formula  symmetry  functional  remark  result
orthorhombic NiCu2O3  Pmmn  DFT (PBEsol)  not the ground state  unit cell volume (12 atoms) 115.8 Å³; volume per atom 9.651 Å³
cubic SrHF  F-43m  r2SCAN+rVV10  -  unit cell volume 193.7 Å³; number of formula units Z 4; volume per atom 16.14 Å³
monoclinic Fe2Co3Ca3O12  Pm  r2SCAN+U  -  volume of the conventional unit cell 205.6 Å³; number of atoms in the cell 20
tetragonal VTiN  I-4m2  DFT (r2SCAN)  -  unit cell volume (12 atoms) 140.4 Å³
tetragonal VY2PO8  I-4m2  DFT-LDA  -  unit cell volume (24 atoms) 290.2 Å³
CdHgTe2  P-4m2  PET-MAD-S 1.6 (machine-learned potential)  -  conventional cell volume (4 atoms) 141.5 Å³
hexagonal RuWB4  P-6m2  DFT (r2SCAN)  -  unit cell volume (Z = 1) 55.14 Å³
orthorhombic HgMg3S3Te  Pmm2  DFT (PBEsol)  -  unit cell volume 203.0 Å³; number of formula units Z 1; volume per atom 25.37 Å³